Simulation summary

Formula, Space group, Theory, Result
Sn2Ge3S2Se3, #8, MACE-MPA-0 (machine-learned potential), volume of the conventional unit cell 486.0 Å³; number of formula units Z 2; volume per atom 24.30 Å³
AgNb2Se4, Pmc21, r2SCAN+rVV10, volume of the conventional unit cell 318.1 Å³; number of atoms in the cell 14
Sm(OH)2Cl, #62, HSE06+D3, volume of the conventional unit cell 286.8 Å³; number of atoms in the cell 24
LiSc2NbO6, R3, MACE-MPA-0 (machine-learned potential), volume of the conventional unit cell (hexagonal axes) 360.3 Å³; number of formula units Z 3; volume per atom 12.01 Å³